Sc12Ni6Pd (Im-3, no. 204) by r²SCAN → formation energy -0.37 eV per atom
CsInS2 (I4/mcm, no. 140) by HSE06 (remark: doubtful: it includes the strain energy of another functional's geometry) → formation energy -1.01 eV per atom
U4Ru7As6 (Im-3m, no. 229) by r²SCAN → formation energy -0.72 eV per atom
Ag3RuCl6 (P6_3/m, no. 176) by r²SCAN+rVV10 → formation energy -0.72 eV per atom
Co3NiAs4 (Pm, no. 6) by r²SCAN → formation energy -0.20 eV per atom
Ba2SiTe4 (P2_1/m, no. 11) by r²SCAN+rVV10 → formation energy -1.28 eV per atom
Y3IrAl3SnGe (P-6, no. 174) by r²SCAN → formation energy -0.91 eV per atom
LiBeP (R-3m, no. 166) by SCAN → formation energy -0.64 eV per atom
Li2BaAsP (I4mm) by PET-MAD-S 1.6 (machine-learned potential) → formation energy -1.04 eV per atom
Bi2FeAlO6 (R3) by r²SCAN+U → formation energy -1.93 eV per atom
Y4RuRh2 (I4/mmm, no. 139) by r²SCAN → formation energy -0.58 eV per atom
Pm7AgCl12 (R-3) by r²SCAN+rVV10 → formation energy -2.16 eV per atom